Calculated properties

| formula | symmetry | system | theory | remark | result |
|---|---|---|---|---|---|
| Ga3AlSe4 | P63mc | at 600 K | r2SCAN+rVV10 | - | lattice thermal conductivity along the a axis 12 W/mK; lattice thermal conductivity along [010] 12 W/mK; lattice thermal conductivity along the c axis 0.44 W/mK |
| alpha-gallium mononitride | - | Be_Ga-As_N associate | hybrid DFT (HSE06) | As_N–Be_Ga(+4) can rearrange into a lower defect; As_N–Be_Ga(+4) has rearranged away from the named sites; As_N–Be_Ga(+4) may not be converged; As_N–Be_Ga can rearrange into a lower defect | metastable (4+/3+) CTL above the VBM 0.36 eV; metastable (4+/3+) CTL below the CBM 2.84 eV |
| Zn4S2SeTe | #115 | - | MS0 | - | volume 22.4 A^3/atom |
| Hf4ZrS5Se5 | #156 | - | PBEsol+SOC | doubtful: the gap is so narrow that the bands may be crossed or inverted | computed band gap 0.12 eV |
| bismuth gold sulfide BiAuS2 | #166 | - | r2SCAN+rVV10 | - | pressure coefficient of the highest-frequency mode 7.8 cm-1/GPa; mode Grüneisen parameter γ of the highest optical phonon 0.86; minimum mode Grüneisen parameter γ_min (ω ≥ 50 cm-1) 0.46; bulk modulus 44 GPa |
| SrMgB2O5 | P21/c | N on O's site, site 4e at 0.28 0.08 0.55, in the growth that favours it most | r2SCAN with HSE06 band edges | - | ΔHf (EF = E_VBM + Eg/2) 1.74 eV |
| Mo (100) (Im-3m)/GaN (10-10) (P63mc) | - | - | r2SCAN+rVV10 with HSE06 band edges | this method failed a lab check: a barrier's change between two metals on one substrate | ΦBn 1.16 eV; ΦBp 2.04 eV |
| GdInO2 | Pmmn | - | DFT (r2SCAN) | - | formation energy -2.49 eV per atom |
| lanthanum ditelluride | #129 | valence-band holes | r2SCAN with spin–orbit coupling | The undoped crystal's own electrons and holes change the coefficient by 10 μV/K or more up to 10²⁰ per cm³ at 300 K, up to 10²¹ at 600 K and up to 10²¹ at 900 K, and the second set's often at heavier doping and lower temperature too. Those values hang on the overlap, and on giving electrons and holes the same relaxation time. r2SCAN can close a real gap | S at carrier concentration 1e+18 cm⁻³ and T = 300 K 1 μV/K; S at carrier concentration 1e+19 cm⁻³ and T = 300 K 1 μV/K; S at carrier concentration 1e+21 cm⁻³ and T = 300 K 0 μV/K |
| calcium copper oxide CaCu2O3 | #59 | XPS Ca 2p3/2 signal | hybrid DFT (HSE06) | - | EB measured from E_VBM 342.97 eV |
| Cs2(SeH)I | P21/m | - | r2SCAN+rVV10 | - | electron DOS effective mass 0.54 m₀; NC (300 K) 1e+19 cm^-3; gap to the next-higher conduction band 0.37 eV; mh 3.2 m₀; hole DOS mass mdh 5.0 m₀; valence band effective density of states Nv at 300 K 2.8e+20 cm^-3 |
| yttrium nickel arsenide YNiAs | #187 | - | DFT (r2SCAN) | - | principal EFG component Vzz at the As site -2.04 ×10²¹ V/m²; electric field gradient asymmetry η at the arsenic nucleus 0.00; magnitude of CQ(As) 15.3 MHz; highest pure quadrupole resonance frequency of arsenic 7.66 MHz |